Al7Li (space group Fm-3m, no. 225) / anisotropic Eliashberg theory in PBEsol / superconducting transition temperature from anisotropic Eliashberg theory: 0.7 K
TaTc2Zr (space group Fm-3m, no. 225) / anisotropic Eliashberg theory in PBEsol / superconducting transition temperature from anisotropic Eliashberg theory: 1.2 K
CaLa3P2Te2 (space group R-3m, no. 166) / anisotropic Eliashberg theory in PBEsol / superconducting transition temperature from anisotropic Eliashberg theory: 0.0 K
HfPd5 (space group Cmmm, no. 65) / anisotropic Eliashberg theory in PBEsol / superconducting transition temperature from anisotropic Eliashberg theory: 0.0 K
Mo5Re3 (space group Im-3m) / anisotropic Eliashberg theory in PBEsol / superconducting transition temperature from anisotropic Eliashberg theory: 15.7 K
ordered BaIn1.5Ga0.5 (space group Cm, no. 8) / anisotropic Eliashberg theory in PBEsol / superconducting transition temperature from anisotropic Eliashberg theory: 0.0 K
CuHfZr (space group Ima2, no. 46) / anisotropic Eliashberg theory in PBEsol / superconducting transition temperature from anisotropic Eliashberg theory: 11.8 K
rock-salt SeY (space group Fm-3m, no. 225) / anisotropic Eliashberg theory in PBEsol / superconducting transition temperature from anisotropic Eliashberg theory: 4.4 K; vs experiment: superconducting temperature = 2.5 K (NaCl type)
Cu2S4Zr (space group P-3m1, no. 164) / anisotropic Eliashberg theory in PBEsol / superconducting transition temperature from anisotropic Eliashberg theory: 1.4 K
AcAu (space group Pm-3m) / anisotropic Eliashberg theory in PBEsol / superconducting transition temperature from anisotropic Eliashberg theory: 1.1 K
AlMoTi2 (space group Fm-3m, no. 225) / anisotropic Eliashberg theory in PBEsol / superconducting transition temperature from anisotropic Eliashberg theory: 0.6 K
Tc6RuRh (space group P-6m2) / anisotropic Eliashberg theory in PBEsol / superconducting transition temperature from anisotropic Eliashberg theory: 5.8 K
LaIr3Al2 (space group P6/mmm) / anisotropic Eliashberg theory in PBEsol / superconducting transition temperature from anisotropic Eliashberg theory: 9.2 K